formula & symmetry & method & result \\
\hline
Sr3W2O9 & R-3c & hybrid DFT (HSE06) & volume of the unit cell (hexagonal axes) 1084 Å³; number of formula units Z 6; volume per atom 12.90 Å³ \\
Ni2FeF7 & P21212 & r2SCAN+U & cell volume 454.4 Å³; number of atoms in the cell 40; volume per atom 11.36 Å³ \\
Ga2Al3N5 & C2/m & PET-OMat-S (machine-learned potential) & volume of the unit cell 178.8 Å³; number of formula units Z 2 \\
Ba2GeTe2Se2 & P21/m & r2SCAN+rVV10 & conventional cell volume 472.8 Å³; number of atoms in the cell 14 \\
LiMgSc8Ag2Zn4 & P2/m & MACE-MPA-0 (machine-learned potential) & unit cell volume (Z = 1) 317.4 Å³ \\
TlSe-type InGaSe2 & I4/mcm & N12 & unit cell volume (16 atoms) 402.7 Å³ \\
ZrGaAl & Pmma & r2SCAN+SOC & unit-cell volume (6 atoms) 107.6 Å³ \\
Ruddlesden–Popper Li2SrNb2O7 & I4/mmm & DFT (PBEsol) & unit cell volume (24 atoms) 280.3 Å³ \\
GeSi7 & P-4m2 & DFT (r2SCAN) & volume of the conventional unit cell 163.2 Å³; number of formula units Z 1; volume per atom 20.40 Å³ \\
RbCuPtSe5 & P21/m & r2SCAN+rVV10 & cell volume V 400.2 Å³; number of atoms in the cell 16 \\
ordered Mg0.5Zn0.5MoO4 & P2 & DFT (r2SCAN) & unit cell volume 130.8 Å³; number of atoms in the cell 12 \\
As4O6 & I-43m & r2SCAN+rVV10 & unit cell volume (Z = 2) 381.0 Å³ \\
W3RhP2 & I-4m2 & r2SCAN+rVV10 & cell volume V 175.4 Å³; number of atoms in the cell 12; volume per atom 14.62 Å³ \\
Pd6In2SnSb & Pmm2 & DFT (PBEsol) & cell volume V 184.3 Å³; number of formula units Z 1 \\
hexagonal LaBr3 & P63/m & DFT (PBEsol) & conventional cell volume 241.7 Å³; number of formula units Z 2 \\
Sc2BiTe & R-3m & r2SCAN+rVV10 & cell volume V (hexagonal axes) 311.8 Å³; number of atoms in the cell 12; volume per atom 25.98 Å³ \\